Calculated properties

Cs2NaCoF6(100) [C2/m, no. 12], outermost layer Cs, subsurface F by r2SCAN+U → μ_loc (topmost Co atoms) 3.15 μB
Mn2ZnGe [P4/mmm, no. 123] by r²SCAN → reflectance trough wavelength 440 nm, reflectivity at the dip 46 %